Computed values

Formula; Space group; System; Theory; Defect formation energy at mid-gap [eV]
orthorhombic Ca2Si; Pnma; N on Si's site, in the growth that favours it most; r2SCAN with HSE06 band edges; 1.29